compound; space group; functional; result
Re3PtFe4; Fmm2, No. 42; PET-OMat-S (machine-learned potential); cell volume V (32 atoms) 405.6 Å³
Y5Ni10Cu2; Imm2, No. 44; DFT (r2SCAN); "volume of the conventional unit cell 530.7 Å³; number of formula units Z 2"
Sc4Ge2N; I4/mmm, No. 139; r2SCAN+D3(BJ); cell volume (Z = 2) 251.9 Å³
Rb4CdCl6; R-3c, No. 167; DFT (r2SCAN); "unit cell volume (hexagonal axes) 2111 Å³; number of atoms in the cell 66"